Simulation summary

## In0.1875Al0.8125P/In0.0625Al0.25Ga0.6875P, (110) orientation, at the in-plane lattice constant of AlP0.75Sb0.25
HSE06 + SOC results
conduction band offset of In0.0625Al0.25Ga0.6875P with respect to In0.1875Al0.8125P: 0.182 eV
valence band offset of In0.1875Al0.8125P with respect to In0.0625Al0.25Ga0.6875P: -0.367 eV
theoretical band gap of In0.1875Al0.8125P: 2.16 eV
theoretical band gap of In0.0625Al0.25Ga0.6875P: 1.97 eV

## GaAs0.875Sb0.125/Al0.25Ga0.75As0.625Sb0.375, (001) orientation, at the in-plane lattice constant of GaAs
HSE06 + SOC results
conduction band offset of Al0.25Ga0.75As0.625Sb0.375 with respect to GaAs0.875Sb0.125: 0.338 eV
valence band offset of GaAs0.875Sb0.125 with respect to Al0.25Ga0.75As0.625Sb0.375: -0.215 eV
theoretical band gap of GaAs0.875Sb0.125: 1.06 eV
theoretical band gap of Al0.25Ga0.75As0.625Sb0.375: 1.18 eV